First-principles data

| compound | space group | theory | remark | result |
|---|---|---|---|---|
| tetragonal CaMnBi2 | #129 | DFT-PBE | not the ground state | conventional cell volume (8 atoms) 220.1 Å³ |
| cubic Hf2RuAu | #225 | optB88-vdW | - | unit cell volume 294.2 Å³; number of formula units Z 4 |
| tetragonal Cr2Ru4BeSn | #123 | DFT-PBEsol | - | unit cell volume 104.8 Å³; number of formula units Z 1 |
| trigonal BiS | #164 | DFT (LDA) | - | unit-cell volume (Z = 6) 310.1 Å³ |
| Hg3Cd3SeTe5 | P3m1 | Stillinger-Weber (force field) | - | unit-cell volume (12 atoms) 393.2 Å³ |
| Ni6SiS2 | I4mm | PET-OMat-S (machine-learned potential) | - | unit cell volume 219.0 Å³; number of atoms in the cell 18 |
| cubic Ca6GeO8 | #225 | DFT-r2SCAN | - | volume of the unit cell 830.4 Å³; number of atoms in the cell 60 |
| tetragonal Co4NiPtGa6 | #139 | r²SCAN+rVV10 | - | volume of the unit cell 289.4 Å³; number of formula units Z 2; volume per atom 12.06 Å³ |
| Y2Hf5Be12 | R-3m | DFT-r2SCAN | - | unit cell volume (hexagonal axes) 845.9 Å³; number of atoms in the cell 57 |
| hexagonal Zr2GeTe | #194 | DFT-r2SCAN | - | volume of the conventional unit cell (8 atoms) 181.7 Å³ |
| monoclinic HfTiNbTe6 | #8 | r²SCAN+rVV10 | - | volume of the conventional unit cell 522.8 Å³; number of formula units Z 2 |
| orthorhombic Ta3B4 | #71 | BEEF-vdW | - | unit-cell volume 146.0 Å³; number of formula units Z 2 |
| TiIr2Cu | P4/mmm | WC | - | volume of the conventional unit cell 54.46 Å³; number of atoms in the cell 4 |
| tetragonal MgSnO3 | #99 | PBEsol+U | - | unit cell volume (5 atoms) 69.58 Å³; volume per atom 13.92 Å³ |
| trigonal GaAlSe3 | #164 | r²SCAN+rVV10 | - | cell volume V 232.6 Å³; number of atoms in the cell 10 |
| olivine-type LiMgPO4 | - | revPBE | - | conventional cell volume 299.3 Å³; number of formula units Z 4 |
| monoclinic ordered Ge2Se2.5S0.5 | #12 | MACE-MPA-0 (machine-learned potential) | doubtful: it relaxed to a cell whose proportions differ from the given one's by over 8% | volume of the unit cell 476.0 Å³; number of atoms in the cell 20; volume per atom 23.80 Å³ |
| C4H9PO4S | Pc | SevenNet-l3i5+D3(BJ) (machine-learned potential) | - | volume of the conventional unit cell 392.3 Å³; number of formula units Z 2; volume per atom 10.32 Å³ |
| tetragonal Ca2In3 | #127 | DFT-r2SCAN | - | cell volume (Z = 2) 288.8 Å³; volume per atom 28.88 Å³ |
| orthorhombic WIr | #62 | DFT-PBE | - | unit cell volume 121.5 Å³; number of atoms in the cell 8 |
| monoclinic Pb2O(TeO3) | #12 | DFT-r2SCAN | - | cell volume (Z = 4) 558.3 Å³ |
| BaCaGe | Pnma | DFT-r2SCAN | - | volume of the unit cell (Z = 4) 400.1 Å³ |
| Rb2CdZnSb2 | P-6m2 | BEEF-vdW | - | unit cell volume (6 atoms) 230.1 Å³; volume per atom 38.36 Å³ |
| tetragonal MgPbSe2 | #122 | r²SCANh | - | conventional cell volume (Z = 4) 513.5 Å³; volume per atom 32.09 Å³ |
| trigonal Ba5Hf2W2O15 | #164 | DFT-r2SCAN | - | unit cell volume 344.4 Å³; number of atoms in the cell 24; volume per atom 14.35 Å³ |
| calcite-type ScBO3 | - | revPBE | - | conventional cell volume (hexagonal axes, Z = 6) 313.8 Å³ |
| trigonal Hg6S4SeTe | #156 | PET-OMat-S (machine-learned potential) | - | unit cell volume (12 atoms) 350.2 Å³; volume per atom 29.19 Å³ |
| hexagonal Ge2Sb2Te5 | - | rev-vdW-DF2 | - | unit cell volume 271.3 Å³; number of atoms in the cell 9 |
| cubic BAs | F-43m | r²SCAN+U+rVV10 | - | conventional cell volume (Z = 4) 108.9 Å³; volume per atom 13.61 Å³ |
| Cs2Pm2PuS6 | C2/m | r²SCAN+rVV10 | - | volume of the unit cell (22 atoms) 710.4 Å³ |
| tetragonal RuCuZn2 | #131 | MACE-MPA-0 (machine-learned potential) | - | unit cell volume 214.2 Å³; number of formula units Z 4; volume per atom 13.39 Å³ |
| rhombohedral Sb2Se2S | #160 | r²SCAN+rVV10 | - | volume of the conventional unit cell (hexagonal axes, Z = 3) 393.3 Å³ |